Simulation summary

* rhombohedral LaPd₄In₂Sn [R-3m]: r2SCAN energy above hull 111 meV/atom, cohesive energy 4.19 eV/atom, states at Fermi level 0.49 per eV per atom, unenhanced Sommerfeld coefficient 9.28 mJ/(mol K²), density 9.28 g/cm³, formation energy with spin-orbit coupling -0.636 eV/atom
* tetragonal Sc₄PdAl₃ [P4/mmm]: r2SCAN energy above hull 22 meV/atom, cohesive energy 4.46 eV/atom, states at Fermi level 0.37 per eV per atom, unenhanced Sommerfeld coefficient 7.04 mJ/(mol K²), density 4.04 g/cm³
* rhombohedral Ba₂Au₁₇ [R-3m], element: Ba: a learned potential, harmonic, at constant volume, on a structure that the potential relaxed and DFT didn't harmonic heat capacity at 298 K by a learned potential 466 J/(mol K)
* orthorhombic Ca₂PtO₄ [Cmmm]: r2SCAN vibrational entropy (50 K) 7.7 J/(mol K), vibrational entropy (100 K) 29.4 J/(mol K), vibrational entropy (200 K) 82.6 J/(mol K), vibrational entropy (298 K) 131.6 J/(mol K), vibrational entropy (600 K) 238.0 J/(mol K), vibrational entropy (1000 K) 323.4 J/(mol K)
* TeOF2 [P21]: r2SCAN+rVV10 static bulk modulus 29 GPa, bulk modulus at 0 K 28 GPa, bulk modulus at 300 K 24 GPa, heat capacity at constant pressure at 300 K 83.2 J/(mol K), specific heat at 300 K 0.457 J/(g K)
* monoclinic Ti₄CoNi₃ [Cm]: PBEsol+DMFT electronic heat capacity coefficient γ 18.304 mJ/(mol K²)
* CaAuZnSi2 [I-4m2]: r2SCAN energy above hull 10 meV/atom, cohesive energy 3.73 eV/atom, states at Fermi level 0.20 per eV per atom, unenhanced Sommerfeld coefficient 2.40 mJ/(mol K²), density 6.56 g/cm³, formation energy with spin-orbit coupling -0.476 eV/atom
* monoclinic LaYO₂(O₂) [Cm]: r2SCAN volume at 300 K 14.30 Å³/atom, density at 300 K 5.65 g/cm³, static bulk modulus 140 GPa, bulk modulus at 0 K 137 GPa, bulk modulus at 300 K 134 GPa, heat capacity at constant pressure at 300 K 124.2 J/(mol K)